Simulation summary

MgCd₂O₃ in P-3m1, no. 164 (-1% (0001) biaxial strain) was studied in GGA-PBEsol, where its volume equals 11.7 Å³ per atom.
Within HSE, TlCoF₆ in P-1, no. 2 is found to have a volume of 14.7 Å³ per atom.
Within GGA-PBE, YScH4 in P4/mmm is found to have a volume of 10.4 Å³ per atom.
PdIn3 in P4/mmm was studied in r²SCAN, where its volume equals 21.9 Å³ per atom.
Sc₂TiGeC₂ in P6₃/mmc, no. 194 was studied in r²SCAN, where its volume equals 14.2 Å³ per atom.
YB₂C₂ in P4/mbm, no. 127 was studied in GGA-PBEsol, where its volume equals 10.0 Å³ per atom.
RbKNb₂O₆ in Imm2, no. 44 was studied in HSE, where its volume equals 13.4 Å³ per atom.
GdCu₄In in F-43m, no. 216 was studied in GGA-PBE, where its volume equals 16.1 Å³ per atom.
BaMgI₄ in P2₁/c, no. 14 was studied in HSEsol, where its volume equals 42.2 Å³ per atom.
Within r²SCAN, Rh₂BeGe in Fm-3m, no. 225 is found to have a volume of 12.2 Å³ per atom.
Within PBE0, Rb₂PoF₆ in I4/m, no. 87 is found to have a volume of 28.3 Å³ per atom.
NiVS₂ in P-3m1, no. 164 (spin polarisation off) was studied in r²SCAN, where its volume equals 13.3 Å³ per atom.